Computed values

formula	space group	theory	result
GeSnS2Se2	Cm	r²SCAN+D3(BJ)	unit-cell volume 276.2 Å³; number of atoms in the cell 12
CoNi3	C2/m	DFT-PBEsol	unit cell volume 83.07 Å³; number of formula units Z 2
RhIr3Al4	I4/mmm	DFT-r2SCAN	cell volume 213.8 Å³; number of formula units Z 2; volume per atom 13.36 Å³
RhAsSe3	C2/m	DFT (LDA)	unit-cell volume (Z = 4) 439.9 Å³
lead sulfide	C2/m	r²SCAN+rVV10	volume of the unit cell (Z = 42) 2560 Å³
silver	-	GFN1-xTB (tight binding)	cell volume V 75.62 Å³; number of atoms in the cell 4
YScSe	P4/nmm	SG4	cell volume (6 atoms) 126.4 Å³
Al4N2PAs	R3m	HISS	volume of the unit cell (hexagonal axes, 24 atoms) 366.2 Å³; volume per atom 15.26 Å³
Pb2TeO5	C2/m	DFT-PBEsol	unit cell volume (Z = 4) 553.4 Å³; volume per atom 17.29 Å³
HfZrTi3N5	Imm2	PET-MAD-S 1.6 (machine-learned potential)	unit cell volume (20 atoms) 211.4 Å³; volume per atom 10.57 Å³
V2GaSi	P63/mmc	DFT (LDA)	unit cell volume (8 atoms) 114.6 Å³
V5AlC2	Immm	DFT-PBEsol	unit cell volume (16 atoms) 179.8 Å³; volume per atom 11.24 Å³